According to r²SCAN, Ni2Se (P4/nmm, tetragonal) has a signed spin polarisation of the current (majority +, minority −) of 0.00 %, a min. plasma freq. over all directions of 3.64 eV, a highest Drude plasma frequency along any direction of 4.88 eV, a product of bulk resistivity and electron mean free path of 8.7 10⁻¹⁶ Ω m², a resistivity times electron mean free path along the axis where the product is smallest of 7.5 10⁻¹⁶ Ω m² and a ρλ along the worst axis of 12.9 10⁻¹⁶ Ω m².

At the r²SCAN level, LaMgSb2 (Pbcm) shows a signed spin polarisation of the current (majority +, minority −) of 0.00 %, a min. plasma freq. over all directions of 0.29 eV, a highest plasma energy ħω_p calculated with r2SCAN of 5.63 eV, a product of bulk resistivity and electron mean free path of 46.0 10⁻¹⁶ Ω m², a resistivity times electron mean free path along the axis where the product is smallest of 17.9 10⁻¹⁶ Ω m² and a r.m.s. velocity on the Fermi surface of 9.12 10⁵ m/s.

According to r²SCAN+rVV10, Ba3As (C2/m, monoclinic) has a signed spin polarisation of the current (majority +, minority −) of -14 %, a r.m.s. velocity on the Fermi surface of 1.51 10⁵ m/s, a min. plasma freq. over all directions of 0.41 eV, a product of bulk resistivity and electron mean free path of 335.4 10⁻¹⁶ Ω m², a resistivity times electron mean free path along the axis where the product is smallest of 233.6 10⁻¹⁶ Ω m² and a ρλ along the worst axis of 466.2 10⁻¹⁶ Ω m².

At the r²SCAN level, YPd5Al2 (I4/mmm) shows a signed spin polarisation of the current (majority +, minority −) of 0.00 %, a min. plasma freq. over all directions of 3.18 eV, a highest Drude plasma frequency along any direction of 4.47 eV, a product of bulk resistivity and electron mean free path of 21.0 10⁻¹⁶ Ω m², a resistivity times electron mean free path along the axis where the product is smallest of 17.5 10⁻¹⁶ Ω m² and a ρλ along the worst axis of 35.4 10⁻¹⁶ Ω m².